formula & space group & method & Drude plasma frequency [eV] & rms Fermi velocity ⟨v_F²⟩^(1/2) [×10⁵ m/s] & ρ_0λ product [×10⁻¹⁶ Ω m²] & smallest intraband plasma frequency [eV] & max. plasma freq. [eV] & figure of merit ρλ along the optimal transport axis [×10⁻¹⁶ Ω m²] \\
\hline
Sr2PdCu3Ge4 & P-4m2 & r2SCAN & 5.22 & 6.85 & 13.2 & 3.25 & 5.97 & 10.4 \\
Hf2Pt9Sb & P4/mmm & r2SCAN & 2.23 & 3.32 & 34.9 & 1.48 & 2.53 & 27.3 \\
Cu2BSe3 & Cmc2_1 & r2SCAN & 2.48 & 2.62 & 22.4 & 2.04 & 2.72 & 18.7 \\
Y3Ga4Ge2 & P-62m & r2SCAN & 2.90 & 4.25 & 25.7 & 2.33 & 3.15 & 22.0 \\
Sc2Ni2Ga & Cmmm & r2SCAN & 4.72 & 4.96 & 11.6 & 2.79 & 5.60 & 8.23 \\
La6P3TeSe2 & C2/m & r²SCAN+rVV10 & 3.50 & 5.75 & 24.1 & 3.14 & 3.71 & 22.1 \\
AgNiPd2O6 & C2/m & r²SCAN+U & 0.26 & 1.11 & 921 & 0.24 & 0.27 & 860 \\
BaSrPdSi3 & Fmmm & r2SCAN & 2.90 & 4.36 & 27.5 & 1.63 & 3.50 & 19.4 \\
NiPtZn2 & P4/mmm & r2SCAN & 6.70 & 8.77 & 10.3 & 5.90 & 8.07 & 7.34 \\
SrAgIn11 & C2/m & r2SCAN & 4.88 & 8.17 & 18.2 & 4.65 & 5.19 & 16.3 \\
LaY2Rh3 & P-3m1 & r2SCAN & 3.73 & 4.32 & 17.6 & 3.72 & 3.76 & 17.3 \\
LaPd2ZnAl & I-4m2 & r2SCAN & 5.32 & 6.46 & 11.6 & 3.72 & 5.96 & 9.34 \\